{"formula": "Ag2Mn3V3O12", "sg": "C2/c, monoclinic", "xc": "r2SCAN+U", "elastic constant C44 [GPa]": 25.9, "elastic constant C55 [GPa]": 35.3, "elastic constant C66 [GPa]": 20.8, "elastic constant C15 [GPa]": 15.6, "elastic constant C25 [GPa]": -12.0, "elastic constant C35 [GPa]": -5.4}
{"formula": "Sc6Mn2Sb", "sg": "Immm, orthorhombic", "xc": "DFT (r2SCAN)", "calculated electronic band gap E_g with SOC included [eV]": 0.00}